[DFT-PBEsol] ordered Ga₀.₅Al₀.₅N [P3m1]: bulk modulus = 196 GPa